Computed values

Ni3CoY4Sb4 (No. 215), double counting: fixed, kelvin: 600 by PBEsol+DMFT at 600 K with a fixed double counting, paramagnetic -> E_g (DMFT, paramagnetic) 0.0 eV, m*/m_DFT from DMFT 1.5, DMFT electronic specific heat coefficient per formula unit 30.1 mJ/(mol K²), largest screened local moment along one axis from paramagnetic DMFT 0.6 μB, largest DMFT instantaneous on-site magnetic moment (z component) 1.40 μB
face-centered cubic Pt by WC -> mean density of states in a window of roughly ±0.2 eV centred on E_F 1.761 states/eV per atom, mean carrier speed at the Fermi energy 4.384 10⁵ m/s, orientationally averaged unscreened plasma frequency 8.886 eV, (ρλ)_avg over directions 3.461 10⁻¹⁶ Ω m²; vs experimental value: plasma energy 5.1 eV
δ-WC, under an applied pressure of 2.5 GPa by r2SCAN -> lowest zone-centre optic mode frequency (negative when imaginary) 577.2 cm-1, e-ph resistivity at 300 K (I ∥ ab) 12.49 μΩ·cm, ρ_c (phonon-limited, 300 K) 12.24 μΩ·cm, λ_ep 0.157, electron mean free path (EMFP) at 300 K 25.68 nm; vs experimental value: WC (P-6m2) at ambient pressure: resistivity 19.2 μΩ cm (printed as conductivity); WC (δ-WC, hexagonal, P-6m2) at ambient pressure: resistivity 20 μΩ cm